DFT results

| Formula | Symmetry | Method | Result |
|---|---|---|---|
| AgZn2AlS4 | I-42m, no. 121 | r2SCAN | theoretical density 4.012 g/cm3; average nearest-neighbor distance 2.314 Å; a 5.538 Å; cell parameter along the c axis 10.63 Å; average distance between S and its 4 nearest neighbours 2.370 Å |
| CSb3 | C2/m, no. 12 | r2SCAN+rVV10 | theoretical density 5.95 g/cm3; decomposition energy ΔEd (compound minus competing phases) 666 meV per atom; crystal binding energy relative to isolated atoms 3.36 eV per atom; D(EF) 0.33 per eV per atom |